Calculated properties

## V3Mo3Si2 (#25)
r2SCAN results
imaginary dielectric function ε_2 (interband only) at 0.5 eV: 65
imaginary dielectric function ε_2 (interband only) at 0.75 eV: 58
imaginary dielectric function ε_2 (interband only) at 1 eV: 57
imaginary dielectric function ε_2 (interband only) at 1.25 eV: 45
imaginary dielectric function ε_2 (interband only) at 1.5 eV: 38
imaginary dielectric function ε_2 (interband only) at 2 eV: 37

## Fe2MnSn (#107)
r2SCAN results
imaginary dielectric function ε_2 (interband only) at 3 eV: 15
imaginary dielectric function ε_2 (interband only) at 5 eV: 8.8

## LaCu2 (#141)
r2SCAN results
imaginary dielectric function ε_2 (interband only) at 3 eV: 8.3
imaginary dielectric function ε_2 (interband only) at 5 eV: 4.6

## Y2Pd2Si (#15)
r2SCAN results
imaginary dielectric function ε_2 (interband only) at 0.5 eV: 52
imaginary dielectric function ε_2 (interband only) at 0.75 eV: 43
imaginary dielectric function ε_2 (interband only) at 1 eV: 38
imaginary dielectric function ε_2 (interband only) at 1.25 eV: 34
imaginary dielectric function ε_2 (interband only) at 1.5 eV: 25
imaginary dielectric function ε_2 (interband only) at 2 eV: 18

## BaRhGa2 (#59)
r2SCAN results
imaginary dielectric function ε_2 (interband only) at 3 eV: 5.5
imaginary dielectric function ε_2 (interband only) at 5 eV: 4.3

## LaMg3Ir2 (#12)
r2SCAN results
imaginary dielectric function ε_2 (interband only) at 3 eV: 14
imaginary dielectric function ε_2 (interband only) at 5 eV: 5.7

## Sc5Mg2Pt2Ag (#127)
r2SCAN results
imaginary dielectric function ε_2 (interband only) at 0.5 eV: 82
imaginary dielectric function ε_2 (interband only) at 0.75 eV: 48
imaginary dielectric function ε_2 (interband only) at 1 eV: 32
imaginary dielectric function ε_2 (interband only) at 1.25 eV: 25
imaginary dielectric function ε_2 (interband only) at 1.5 eV: 19
imaginary dielectric function ε_2 (interband only) at 2 eV: 15

## YAu4 (#87)
r2SCAN results
imaginary dielectric function ε_2 (interband only) at 3 eV: 10
imaginary dielectric function ε_2 (interband only) at 5 eV: 7.3

## Mg8ZnIn2 (Immm)
r2SCAN results
imaginary dielectric function ε_2 (interband only) at 0.5 eV: 63
imaginary dielectric function ε_2 (interband only) at 0.75 eV: 43
imaginary dielectric function ε_2 (interband only) at 1 eV: 33
imaginary dielectric function ε_2 (interband only) at 1.25 eV: 67
imaginary dielectric function ε_2 (interband only) at 1.5 eV: 62
imaginary dielectric function ε_2 (interband only) at 2 eV: 32

## Rh2ZnSn (#225)
r2SCAN results
imaginary dielectric function ε_2 (interband only) at 3 eV: 11
imaginary dielectric function ε_2 (interband only) at 5 eV: 5.9

## Mg8In2Ga (C2/m)
r2SCAN results
imaginary dielectric function ε_2 (interband only) at 3 eV: 4.9
imaginary dielectric function ε_2 (interband only) at 5 eV: 0.99

## NiRh2Zn (I-4m2)
r2SCAN results
imaginary dielectric function ε_2 (interband only) at 0.5 eV: 115
imaginary dielectric function ε_2 (interband only) at 0.75 eV: 78
imaginary dielectric function ε_2 (interband only) at 1 eV: 63
imaginary dielectric function ε_2 (interband only) at 1.25 eV: 46
imaginary dielectric function ε_2 (interband only) at 1.5 eV: 49
imaginary dielectric function ε_2 (interband only) at 2 eV: 37

## BaNiAs (#198)
r2SCAN results
imaginary dielectric function ε_2 (interband only) at 3 eV: 7.5
imaginary dielectric function ε_2 (interband only) at 5 eV: 6.6

## Ti3RhSi3 (#63)
r2SCAN results
imaginary dielectric function ε_2 (interband only) at 0.5 eV: 82
imaginary dielectric function ε_2 (interband only) at 0.75 eV: 54
imaginary dielectric function ε_2 (interband only) at 1 eV: 41
imaginary dielectric function ε_2 (interband only) at 1.25 eV: 29
imaginary dielectric function ε_2 (interband only) at 1.5 eV: 25
imaginary dielectric function ε_2 (interband only) at 2 eV: 19

## Ca3Pd2As4 (C2/m)
r2SCAN results
imaginary dielectric function ε_2 (interband only) at 0.5 eV: 12
imaginary dielectric function ε_2 (interband only) at 0.75 eV: 4.4
imaginary dielectric function ε_2 (interband only) at 1 eV: 4.7
imaginary dielectric function ε_2 (interband only) at 1.25 eV: 5.1
imaginary dielectric function ε_2 (interband only) at 1.5 eV: 5.3
imaginary dielectric function ε_2 (interband only) at 2 eV: 16

## Ti2NbBi (#123)
r2SCAN results
imaginary dielectric function ε_2 (interband only) at 3 eV: 19
imaginary dielectric function ε_2 (interband only) at 5 eV: 11

## Pd6Ga2B (#225)
r2SCAN results
imaginary dielectric function ε_2 (interband only) at 3 eV: 9.9
imaginary dielectric function ε_2 (interband only) at 5 eV: 7.2

## La4Sn (#74)
r2SCAN results
imaginary dielectric function ε_2 (interband only) at 3 eV: 13
imaginary dielectric function ε_2 (interband only) at 5 eV: 5.7

## Pd5GeSi (#123)
r2SCAN results
imaginary dielectric function ε_2 (interband only) at 3 eV: 12
imaginary dielectric function ε_2 (interband only) at 5 eV: 6.3

## SrTiPt2Zn (#119)
r2SCAN results
imaginary dielectric function ε_2 (interband only) at 0.5 eV: 60
imaginary dielectric function ε_2 (interband only) at 0.75 eV: 36
imaginary dielectric function ε_2 (interband only) at 1 eV: 28
imaginary dielectric function ε_2 (interband only) at 1.25 eV: 13
imaginary dielectric function ε_2 (interband only) at 1.5 eV: 16
imaginary dielectric function ε_2 (interband only) at 2 eV: 16

## Ti3GaO (#63)
r2SCAN results
imaginary dielectric function ε_2 (interband only) at 0.5 eV: 53
imaginary dielectric function ε_2 (interband only) at 0.75 eV: 40
imaginary dielectric function ε_2 (interband only) at 1 eV: 29
imaginary dielectric function ε_2 (interband only) at 1.25 eV: 27
imaginary dielectric function ε_2 (interband only) at 1.5 eV: 24
imaginary dielectric function ε_2 (interband only) at 2 eV: 21

## ZrNb2B4 (#71)
r2SCAN results
imaginary dielectric function ε_2 (interband only) at 3 eV: 17
imaginary dielectric function ε_2 (interband only) at 5 eV: 11

## AgBi3O6 (Cmc21)
r2SCAN results
imaginary dielectric function ε_2 (interband only) at 3 eV: 1.8
imaginary dielectric function ε_2 (interband only) at 5 eV: 6.5

## ScPtCuSn (#216)
r2SCAN results
imaginary dielectric function ε_2 (interband only) at 0.5 eV: 1.4
imaginary dielectric function ε_2 (interband only) at 0.75 eV: 1.1
imaginary dielectric function ε_2 (interband only) at 1 eV: 19
imaginary dielectric function ε_2 (interband only) at 1.25 eV: 27
imaginary dielectric function ε_2 (interband only) at 1.5 eV: 48
imaginary dielectric function ε_2 (interband only) at 2 eV: 20

## Ag5Bi (#65)
r2SCAN results
imaginary dielectric function ε_2 (interband only) at 0.5 eV: 66
imaginary dielectric function ε_2 (interband only) at 0.75 eV: 63
imaginary dielectric function ε_2 (interband only) at 1 eV: 41
imaginary dielectric function ε_2 (interband only) at 1.25 eV: 28
imaginary dielectric function ε_2 (interband only) at 1.5 eV: 22
imaginary dielectric function ε_2 (interband only) at 2 eV: 14

## V4Mo3Pt (#123)
r2SCAN results
imaginary dielectric function ε_2 (interband only) at 0.5 eV: 104
imaginary dielectric function ε_2 (interband only) at 0.75 eV: 128
imaginary dielectric function ε_2 (interband only) at 1 eV: 80
imaginary dielectric function ε_2 (interband only) at 1.25 eV: 50
imaginary dielectric function ε_2 (interband only) at 1.5 eV: 43
imaginary dielectric function ε_2 (interband only) at 2 eV: 29

## Mg4Au3Zn (#123)
r2SCAN results
imaginary dielectric function ε_2 (interband only) at 0.5 eV: 65
imaginary dielectric function ε_2 (interband only) at 0.75 eV: 37
imaginary dielectric function ε_2 (interband only) at 1 eV: 40
imaginary dielectric function ε_2 (interband only) at 1.25 eV: 44
imaginary dielectric function ε_2 (interband only) at 1.5 eV: 37
imaginary dielectric function ε_2 (interband only) at 2 eV: 10

## Pd12GeBi3 (P4/mmm)
r2SCAN results
imaginary dielectric function ε_2 (interband only) at 3 eV: 12
imaginary dielectric function ε_2 (interband only) at 5 eV: 7.4

## MgPtAl5 (P4/mmm)
r2SCAN results
imaginary dielectric function ε_2 (interband only) at 3 eV: 12
imaginary dielectric function ε_2 (interband only) at 5 eV: 4.4

## Sr2Pt2Ga (#71)
r2SCAN results
imaginary dielectric function ε_2 (interband only) at 3 eV: 8.3
imaginary dielectric function ε_2 (interband only) at 5 eV: 5.6

## Sc6Sn2C (#225)
r2SCAN results
imaginary dielectric function ε_2 (interband only) at 0.5 eV: 45
imaginary dielectric function ε_2 (interband only) at 0.75 eV: 25
imaginary dielectric function ε_2 (interband only) at 1 eV: 10
imaginary dielectric function ε_2 (interband only) at 1.25 eV: 12
imaginary dielectric function ε_2 (interband only) at 1.5 eV: 13
imaginary dielectric function ε_2 (interband only) at 2 eV: 12

## FeRuIrSi (F-43m)
r2SCAN results
imaginary dielectric function ε_2 (interband only) at 0.5 eV: 8.8
imaginary dielectric function ε_2 (interband only) at 0.75 eV: 11
imaginary dielectric function ε_2 (interband only) at 1 eV: 15
imaginary dielectric function ε_2 (interband only) at 1.25 eV: 15
imaginary dielectric function ε_2 (interband only) at 1.5 eV: 17
imaginary dielectric function ε_2 (interband only) at 2 eV: 22